Computed values

Task: estimate the r2SCAN result for InAu₄Sb₃O₈ (R3̄m, No. 166) (remark: doubtful: the cell and its end members may not have kept one structure).
Answer: AuInO₂–AuSbO₂ mixing energy (R3̄m endmembers as reference) -12.32 meV per atom

Task: estimate the r2SCAN result for Ni2PdSi4 (R-3m).
Answer: C_abs/V of a small sphere in water (400–700 nm) 15 μm²/μm³ and C_abs/V of a small sphere in water (700–1350 nm) 5.7 μm²/μm³

Task: estimate the PBEsol result for SnNi₄Y (Cmmm, No. 65).
Answer: lowest q = 0 optical phonon frequency ν_opt (minus sign if imaginary) 84.67 1/cm

Task: estimate the r2SCAN result for AlAg₂S₃ (Imm2, No. 44).
Answer: ρλ along the worst axis 72.4 ×10⁻¹⁶ Ω m²

Q: What does r2SCAN give for SrLa2B18 (P4/mmm)?
A: The Fermi-level DOS projected onto Sr 4d orbitals (per eV per Sr atom) is 0.13, the Fermi-level DOS projected onto La 5d orbitals (per eV per La atom) is 0.29, the Fermi-level DOS projected onto La 4f orbitals (per eV per La atom) is 0.14 and the Fermi-level DOS projected onto B 2p orbitals (per eV per B atom) is 0.052.

Q: What does PBEsol give for LuSi₂NbO₈ (I4̄, No. 82)?
A: The directionally averaged long-wavelength refractive index is 2.232 and the refractive index difference ne − no is -0.052.

Q: What does r2SCAN + SOC give for ordered BaTe₀.₅Se₀.₅ (Pmmn, No. 59)?
A: The undoped thermopower S at 900 K with relaxation time inversely proportional to the DOS is -602 uV/K.

Task: estimate the r2SCAN+D4 result for Hg_B in Ga₃BAs₄ (P1, No. 1) (on 1 of 4 sublattice sites) (remark: doubtful: it includes the strain energy of another functional's geometry).
Answer: energy of substitution 0.01 eV

Task: estimate the r2SCAN result for Hf₄PN₃ (P6₃/mmc, No. 194).
Answer: Vzz(P) 1.23 ×10²¹ V/m² and (Vxx − Vyy)/Vzz at the P site 0.00

Task: estimate the r2SCAN+rVV10 result for MoVTe₄ (Cm, No. 8).
Answer: bare plasma frequency ωpl 2.01 eV, Fermi velocity vF (rms) 3.57 ×10⁵ m/s, figure of merit ρ0λ 45.0 ×10⁻¹⁶ Ω m², min. plasma freq. 1.22 eV, largest intraband plasma frequency 2.92 eV and resistivity–mean free path product along the best axis 21.7 ×10⁻¹⁶ Ω m²

Q: What does r2SCAN give for IrY₈ (P3̄m1, No. 164)?
A: The cell volume per atom is 32.2 Å³ per atom.

Task: estimate the r2SCAN result for the (112̄3) surface plane of Ir₃CaSi₇ (R3̄c, No. 167) (outermost layer Ca, subsurface Si).
Answer: electron work function 3.66 eV

Task: estimate the AM05 result for Zn₂PdCa₂ (C2/m, No. 12).
Answer: density of states N(E) averaged over approximately EF ± 0.4 eV 0.499 states/eV per atom

Task: estimate the HSE06 result for ordered Hf₀.₅Zr₀.₅Co₂ (F4̄3m, No. 216).
Answer: theoretical energy band gap 0.00 eV

Q: What does SCAN+rVV10 give for VZrN₂ (P6̄, No. 174)?
A: The density of states N(E) averaged over approximately EF ± 0.4 eV is 0.435 states/eV per atom.

Q: What does r2SCAN+rVV10 give for C4H4Li2O6 (C2221)?
A: The elastic constant C11 is 87.4 GPa, the elastic constant C12 is 38.5 GPa, the elastic constant C13 is 26.9 GPa, the elastic constant C22 is 53.4 GPa, the elastic constant C23 is 18.4 GPa and the elastic constant C33 is 34.8 GPa.

Task: estimate the r2SCAN+rVV10 shifted to the HSE06 gap result for AuCsCl₂ (R3̄m, No. 166).
Answer: direct absorption edge (α = 1 μm⁻¹) 5.54 eV, theoretical absorption onset energy minus bandgap 0.57 eV, direct absorption edge (α = 10 μm⁻¹) 6.22 eV, α_dir(589 nm) 0.00 per μm and limiting efficiency of a 0.5-micrometre-thick solar cell based on the direct absorption spectrum 0.0 %

Q: What does vdW-DF give for InAgS₂ (P4̄m2, No. 115)?
A: The lowest q = 0 optical phonon frequency ν_opt (minus sign if imaginary) is 36.07 1/cm.

Task: estimate the r2SCAN result for Rh₃ScY₂ (Cmmm, No. 65).
Answer: cell volume per atom 18.8 Å³ per atom

Q: What does r2SCAN give for Ca3RhO6 (R-3) (at 300 K)?
A: The lattice component of thermal conductivity (κl) is 7.1 W m⁻¹ K⁻¹, the monoisotopic lattice thermal conductivity is 7.1 W m⁻¹ K⁻¹, the lattice thermal conductivity κL for 100 nm grains is 4.3 W m⁻¹ K⁻¹, the phononic thermal diffusivity is 2.9 mm²/s, the CV per unit volume is 2.40 MJ/(m³ K) and the anharmonic phonon linewidth as a percentage of phonon frequency (weighted by heat capacity) is 1.8.

Q: What does r2SCAN+rVV10 give for a-Hf₀.₅Ba₀.₂₄Si₀.₁₈Zr₀.₀₈OxNy (N/(N+O) = 0.22) (remark: a learned potential made the glass)?
A: The density d is 6.89 g/cc.

Task: estimate the r2SCAN result for ordered In₀.₂₅Ga₀.₇₅Sb₀.₅As₀.₅ (P3m1, No. 156).
Answer: density of states N(E) averaged over approximately EF ± 0.2 eV 0.025 states/eV per atom

Q: What does HSE06 give for C₁₂H₁₂Br₆N₆Re (P1̄, No. 2)?
A: The theoretical energy band gap is 2.98 eV.

Task: estimate the r2SCAN with HSE06 band edges result for Sn on Bi's site in rhombohedral BiAlO3 (R3c).
Answer: emission linewidth at 300 K for hole capture by the -1 charge state 0.61 eV